Simulation summary

intermetallic RuCuIr2 (#225) / LDA (VWN) (remark: another spin order may be lower) / total spin moment per formula unit: 1.15 μB
AlTe (aluminum telluride) (#194) / r2SCAN+rVV10 / net magnetic moment: 0.00 μB/formula unit
Na3CoF6 (sodium cobalt fluoride) (#148) / r2SCAN+U / magnetic moment: 0.00 μB per formula unit
Ba8Bi3AsSe2 (P1) / r²SCAN / total spin moment: 0.00 μB per formula unit
PbMn2Br6 (C2/m) / optB86b-vdW+U (remark: other calculations of this phase find no net moment) / magnetic moment: 10.00 μB/formula unit
CrWN2 (chromium tungsten nitride) (#8) / LDA / net moment: 0.00 μB/formula unit
K2TaRuO6 (potassium tantalum ruthenium oxide) (#225) / r²SCAN (remark: not the ground state) / magnetic moment: 2.88 μB/formula unit
USSe (#62) / HSE06 / total spin moment: 2.00 μB per formula unit
Ga15Al16Ge2As31 (#160) / r2SCANh / net magnetic moment per f.u.: 0.00 μ_B
intermetallic TiMoCo10 (#148) / r²SCAN (remark: doubtful; another spin order may be lower) / total spin moment per formula unit: 13.06 μB
intermetallic Sc4FeRu3 (#229) / r²SCAN (remark: another spin order may be lower) / net moment: 2.32 μB/formula unit
Co8N (cobalt nitride) (#225) / LDA / net moment: 10.64 μB/formula unit
TlFeSe2 (F222) / r²SCAN / magnetic moment: 0.00 μB per formula unit
RbBa2PCl2 (#164) / r2SCAN+rVV10 / net magnetic moment: 0.00 μB per formula unit
BaV8O16 (barium vanadium oxide) (#2) / r2SCAN+U (remark: the magnetic order is undecided) / net magnetisation: 10.0 μB per formula unit
Na2TeO3 (#14) / r2SCAN+rVV10 / magnetic moment: 0.00 μB per formula unit